Simulation summary

Fr2NaTiF6 [No. 12]
functional: r2SCAN+U
magnetic moment: 0.10 μB/atom

K2MgTiSi2 [No. 115]
functional: HSE
calculated band gap: 0.67 eV

C18H16Cl4N2O2 [No. 2]
functional: r2SCAN+rVV10 shifted to the HSE06 gap
n at 589 nm along the indicatrix axis 38° from the crystallographic c axis: 1.57
index of refraction at 589 nm along a principal axis tilted 4° from b: 2.05
index of refraction at 34° to the a-axis for a wavelength of 589 nm: 2.51

Ba2PdAu6Si [R-3m]
functional: r²SCAN
reflectivity for light of wavelength 450 nm: 48 %
reflectivity for light of wavelength 550 nm: 49 %
reflectivity for light of wavelength 633 nm: 50 %
reflectivity for light of wavelength 650 nm: 50 %